Calculated properties

According to Tersoff (force field), 15R-SiC (-0.8% uniaxial strain parallel to [11-20]) (remark: without LO-TO splitting) has an ω_max(Γ) of 987 1/cm. Experimentally, unstrained SiC (15R, R3m) has a highest zone-centre phonon of 965 cm⁻¹ (Raman).